Simulation summary

monoclinic In3SbTe3 (Cm, No. 8) (temperature: 600, bands: hse06, carriers: holes, doping: 19) was studied in phonons at Γ and the response to a field (r2SCAN+rVV10), where its total (electronic + ionic) dielectric constant passed to AMSET equals 14.1 and its effective POP energy equals 11 meV.
Sn7GeO16 (Immm) was studied in phonons at Γ and the response to a field (r2SCAN), where its total (electronic + ionic) dielectric constant passed to AMSET equals 11.9 and its effective POP energy equals 71 meV.
Bi4In2S9 (P-3c1) was studied in phonons at Γ and the response to a field (r2SCAN+rVV10), where its total (electronic + ionic) dielectric constant passed to AMSET equals 37.3 and its effective POP energy equals 32 meV.
Within phonons at Γ and the response to a field (r2SCAN+rVV10), monoclinic Ge2Se6Si (C2/c, No. 15) is found to have a total (electronic + ionic) dielectric constant passed to AMSET of 9.7 and an effective POP energy of 25 meV.